Simulation summary

DFT (r2SCAN) predicts that Hf3YN4 (No. 194) has a total magnetic moment of 0.00 μB per formula unit.
DFT (r2SCAN) gives CdCuGeSiO6 (R3) (remark: another spin order may be lower) a total magnetic moment of 1.0 μB per formula unit.
DFT (r2SCAN) predicts that NiErC2 (No. 38) (remark: other calculations of this phase find no net moment) has a total magnetic moment of 2.97 μB per formula unit.
DFT (r2SCAN) gives AuMoTaTi (No. 129) a total magnetic moment of 0.00 μB per formula unit.
DFT (r2SCAN) gives Au2NpGe2 (No. 69) (remark: not the ground state) a total magnetic moment of 4.01 μB per formula unit.
r2SCAN+rVV10 gives Al4CoZnO8 (No. 216) (remark: other calculations of this phase find no net moment) a total magnetic moment of 3.00 μB per formula unit.
DFT (r2SCAN) predicts that CrSe (I4/mmm) has a total magnetic moment of 0.00 μB per formula unit.
r2SCAN+rVV10 gives Cu3In2Sb4 (P4/mmm) a total magnetic moment of 0.00 μB per formula unit.
DFT (r2SCAN) predicts that Ge3Ir2Te3 (R-3) has a total magnetic moment of 0.00 μB per formula unit.
DFT (r2SCAN) gives Rh2CoSn (I4/mmm) a total magnetic moment of 2.74 μB per formula unit.
r2SCAN+U gives MoVLiCl6 (No. 149) a total magnetic moment of 0.00 μB per formula unit.
DFT (r2SCAN) gives W6HfMnLa2O24 (No. 1) (remark: the magnetic order is undecided) a total magnetic moment of 5.00 μB per formula unit.